With HSE06, we obtain for a neutral Ir vacancy (V(Ir)) in Y3Ir2Pd [Cmmm] (24-atom cell, from the pure elements) (remark: doubtful: it includes the strain energy of another functional's geometry) a formation energy of 1.45 eV.